Computed values

Mo1 N2 W1 (P6_3/mmc, no. 194); LDA; volume of the unit cell: 78.33 Å³; number of atoms in the cell: 8